Calculated properties

HSE06 predicts that Cd₂KCsSPo₂ (space group Cm, No. 8) (+3.6% biaxial strain in the (001) plane, other dimensions held) has a lowest optical phonon at the zone centre (negative if imaginary) of 35.65 cm⁻¹.

MACE-MPA-0 (machine-learned potential) gives AgCuIr₈ (space group P4/m, No. 83) (remark: without LO-TO splitting) a top optical phonon of 182 cm-1.